We ran PET-OMAD-S (machine-learned potential) on Nb3TaAl8 (Cm) and found that its cell volume V (24 atoms) is 380.6 Å³.
When NaAlSiO4 (P-3) is calculated with r2SCAN+U, the cell volume V (Z = 2) is 168.4 Å³.
When TiF3 (Cmmm) is calculated with r2SCAN+U, the cell volume V is 122.9 Å³ and the number of formula units Z is 2.
When La3GdPt4Bi4 (P-43m) is calculated with MACE-MPA-0 (machine-learned potential), the cell volume V is 328.7 Å³ and the number of formula units Z is 1.
When YPt2Ga3 (P6/mmm) is calculated with DFT (r2SCAN), the cell volume V is 104.5 Å³, the number of formula units Z is 1 and the volume per atom is 17.42 Å³.
We ran PET-OMat-S (machine-learned potential) on Sr2PdAu3Ge4 (I212121) and found that its cell volume V is 868.5 Å³ and its number of formula units Z is 4.
When MgGeO2(OH)2 (Pm) is calculated with DFT (r2SCAN), the cell volume V is 62.96 Å³ and the number of formula units Z is 1.
We ran HSEsol on BaBi2O2F4 (I4/mmm) and found that its cell volume V (Z = 2) is 287.5 Å³.